First-principles data

We ran r²SCAN on Sc$_{4}$PtAgAu$_{2}$ (R$\bar{3}$m, no. 166) and found that its E$_{form}$ is -0.84 eV atom⁻¹.

When La$_{6}$PtIn$_{2}$ (P$\bar{6}$2m, no. 189) is calculated with r²SCAN, the E$_{form}$ is -0.61 eV atom⁻¹.

We ran rev-vdW-DF2 on Ti$_{4}$CoAl$_{3}$ (Cm, no. 8) (remark: doubtful: it includes the strain energy of another functional's geometry) and found that its E$_{form}$ is -0.26 eV atom⁻¹.

When ScInSi$_{2}$ (P$\bar{3}$m1, no. 164) is calculated with AM05 (remark: doubtful: it includes the strain energy of another functional's geometry), the E$_{form}$ is -0.22 eV atom⁻¹.